DFT results

Compound, Space group, Case, lab value, Theory, Remark, Result
Ge3SiTa4Zr4, Pm, -, -, PBEsol, -, E_form -0.72 eV/atom
A15 AuNb3, -, +1.5% (111) biaxial strain, "unstrained AuNb3 (A15, Pm-3n): band gap 0 eV (a metal, no gap)", r2SCAN, -, theoretical E_gap 0.00 eV
BiSb3Te6, Cm, -, -, r²SCAN+rVV10 and r²SCAN, signs depend on the cell's orientation, piezoelectric coefficient d31 1.5 pC/N; piezoelectric coefficient d32 -3.2 pC/N; piezoelectric coefficient d33 3.6 pC/N; piezoelectric coefficient d35 -6.0 pC/N
Cl8CoFe2Tl, P-1, -, -, r²SCAN+U+rVV10, -, Tl 6s PDOS at E_F (states/eV/Tl atom) 0.018; Tl 6p PDOS at E_F (states/eV/Tl atom) 0.032; Co 3d PDOS at E_F (states/eV/Co atom) 0.036; Fe 3d PDOS at E_F (states/eV/Fe atom) 2.92; Cl 3p PDOS at E_F (states/eV/Cl atom) 0.21